Calculated properties

Calculations on TlCuHfSe3 in Cmcm (at 300 K) with DFT-r2SCAN yield a 100 × F_cubic/F_harmonic at classical thermal displacements of 22, a percentage share of four-phonon interactions in the scattering of heat-conducting phonons of 21 and a percentage of lattice thermal conductivity from wave-like tunnelling of 16.